Simulation summary

[DFT (r2SCAN)] GaAlTeO6 (space group P42nm): highest thickness-shear piezoelectric coupling K² = 0.0 %, maximum e_31,f of a clamped film = 0.03 C/m², largest piezoelectric energy harvesting (PEH) figure of merit = 0.01 GPa
[DFT (PBEsol)] B20 RuGe, under uniaxial strain of -1% in the [111] direction (remark: without LO-TO splitting): highest Γ-point phonon frequency = 308 cm⁻¹
[r2SCAN+U] LiMnAlF6 (space group P-31c): antiferromagnetic ordering temperature = 1.6 K, mean-field ordering temperature = 2.0 K, Weiss temperature θ_W = -1.4 K, magnon energy bandwidth = 0.22 meV, spin-wave velocity along the fastest direction = 0.12 km s⁻¹, slowest spin-wave velocity v_sw = 0.09 km s⁻¹
[mBEEF] tetragonal TaIr2Cu (space group I4/mmm, tetragonal), (100) surface plane, film thickness 7.9 Å: workfunction = 4.86 eV
[r2SCAN+rVV10] orthorhombic CsMnPuS3 (space group Cmcm, orthorhombic): number of 5p electrons per cesium atom in filled states = 6.0, barycentre of the filled part of the Cs 5p band referenced to the valence band edge E_v = -8.76 eV, number of 3d electrons per manganese atom in filled states = 5.3, barycentre of the filled part of the Mn 3d band referenced to the valence band edge E_v = -3.15 eV, number of 6d electrons per plutonium atom in filled states = 2.2, number of 5f electrons per plutonium atom in filled states = 5.3
[SevenNet-l3i5 (machine-learned potential)] tetragonal Ta3Cu2 (space group I4/mmm, tetragonal): frequency of the lowest Γ-point optical mode (negative values denote imaginary frequencies) = 77.11 cm⁻¹
[DFT (r2SCAN)] Ba5Ru2O10 (space group C2221): n-type DOS effective mass = 6.8 m_0, effective density of states at the conduction band edge at 300 K = 4.5e+20 per cm³, energy difference from the first conduction band to the next with the same spin = 0.00 eV, hole effective mass = 18 m_0, valence band DOS mass = 9.6 m_0, VB effective density of states at 300 K = 7.5e+20 per cm³
[HISS] trigonal Sr3NiAl3Ge2 (space group P31m, trigonal), point defect V_Ge⁰, 27-site supercell: electronic density of states near the Fermi level (within about 0.4 eV) = 0.315 states/eV per atom
[DFT (r2SCAN)] ZrNbMn (space group I4mm): unscreened intraband plasma energy = 3.56 eV, lowest bare plasma energy over all polarisations = 2.70 eV, lowest plasmon frequency = 17.77 eV, localized surface plasmon resonance quality factor −ε_1/ε_2 at 633 nm = 0.23, solar absorptance α_s (opaque) = 37 %, light transmittance τ_v of a 10 nm layer = 20 %
[r2SCAN+U shifted to the HSE06 gap] monoclinic CeScCl5 (space group P21/m, monoclinic): calculated absorption threshold measured from the band-gap energy = 0.15 eV, E_onset (direct absorption, α = 10/μm) = 1.04 eV, photovoltaic efficiency limit of a 0.5 μm film from direct optical transitions = 25.0 %
[SevenNet-l3i5 (machine-learned potential)] trigonal HgSe (mercury selenide) (space group P3221, trigonal), under uniaxial strain of -1.5% in the [1-100] direction: frequency of the lowest Γ-point optical mode (negative values denote imaginary frequencies) = 18.92 cm⁻¹
[hybrid DFT (HSE06)] monoclinic LaNI (space group C2/m, monoclinic): calculated direct gap E_g^dir = 1.37 eV, bandgap calculated with spin–orbit coupling (SOC) = 1.26 eV, calculated lowest direct bandgap including spin-orbit interaction = 1.36 eV
[DFT (r2SCAN)] trigonal Ca2Au6Sb (space group P-3m1, trigonal): calculated bandgap = 0.00 eV
[DFT (r2SCAN)] tetragonal Mg2Cu5Zn (space group P4/mmm, tetragonal): unscreened intraband plasma energy = 8.56 eV, lowest bare plasma energy over all polarisations = 8.48 eV, lowest plasmon frequency = 13.24 eV, localized surface plasmon resonance quality factor −ε_1/ε_2 at 633 nm = 7.1, solar absorptance α_s (opaque) = 17 %, light transmittance τ_v of a 10 nm layer = 60 %
[r2SCAN+SOC] orthorhombic TaCoAu (space group Cmcm, orthorhombic): anisotropy constant K = 1.77 MJ/m³, magnetic anisotropy energy (MAE) = 0.50 meV per magnetic atom
[DFT (r2SCAN)] orthorhombic Zr4GeC2 (space group Cmcm, orthorhombic): nearest-neighbour bond length d(Zr–C) = 2.29 Å, nearest-neighbour bond length d(Zr–Ge) = 2.68 Å
[DFT (r2SCAN)] rhombohedral SrMg3(CO3)4 (space group R32, rhombohedral): rms displacement of Sr along c at 298 K = 0.096 Å, rms displacement of Sr perpendicular to c at 298 K = 0.095 Å, rms displacement of Mg along c at 298 K = 0.086 Å, rms displacement of Mg perpendicular to c at 298 K = 0.078 Å, rms displacement of C along c at 298 K = 0.085 Å, rms displacement of C perpendicular to c at 298 K = 0.075 Å
[hybrid DFT (HSE06)] ZB gallium arsenide, (V_As + C_As) complex: metastable E(−/2−) - E_VBM = 1.09 eV, metastable E_CBM - E(−/2−) = 0.26 eV
[hybrid DFT (HSE06)] tetragonal IrCo3Al4 (space group P4/mmm, tetragonal): compression modulus = 216 GPa
[r2SCAN+SOC] cubic CrMnRhZn (space group F-43m, cubic): orbital magnetic moment of chromium with spins along the a axis = -0.006 Bohr magnetons, orbital magnetic moment of manganese with spins along the a axis = 0.010 Bohr magnetons, orbital magnetic moment of rhodium with spins along the a axis = 0.004 Bohr magnetons
[r2SCAN+U] triclinic Mn2AuInTe2O12 (space group P-1, triclinic): magnetic moment = 0.00 μB per atom
[r2SCAN+rVV10] Ba2In2Sb2P (space group P-1): Fermi-level density of states g(E_F) in the presence of SOC = 0.22 per eV per atom
[DFT (r2SCAN)] La12Ni6Ag (space group Im-3): interband part of Im ε(ω) at a photon energy of 3 eV = 12, interband part of Im ε(ω) at a photon energy of 5 eV = 5.5
[DFT (r2SCAN)] triclinic RbSO4F (space group P-1, triclinic): electron mass 12° off the [111] direction = 9.0 m_0, electron mass 15° off the [1−10] direction = 18 m_0